tetragonal ZrNi2Si2 (space group I4/mmm, #139) by PBEsol+DMFT => electronic heat capacity coefficient 6.290 mJ/(mol K²)
MnRuP4 (space group P2/m) by PBEsol+DMFT => electronic heat capacity coefficient 20.430 mJ/(mol K²)
W3VSe5Te3 (space group Pm) by PBEsol+DMFT => electronic heat capacity coefficient 10.75 mJ/(mol K²)
orthorhombic Ca2RuO4 (space group Cmce, #64), at 12 GPa by PBEsol+DMFT => electronic heat capacity coefficient 47.390 mJ/(mol K²)
Pd3In (space group Fm-3m) by PBEsol+DMFT => electronic heat capacity coefficient 3.276 mJ/(mol K²)
CaIrNiP2 (space group I-4m2) by PBEsol+DMFT => electronic heat capacity coefficient 8.265 mJ/(mol K²)
tetragonal Au4Co3 (space group I4/mmm, #139) by PBEsol+DMFT => electronic heat capacity coefficient 160.30 mJ/(mol K²)
Ti2TaP (space group Cmcm) by PBEsol+DMFT => electronic heat capacity coefficient 7.048 mJ/(mol K²)